Simulation summary

r2SCAN gives a dilute B solute in TaNb2C3 (C2/m) a C-site substitutional solution enthalpy of B of 0.01 eV, an enthalpy of solution of B substituting for C at the solubility limit of 0.60 eV and a volume change per B atom substituting for C of 1.8 Å3.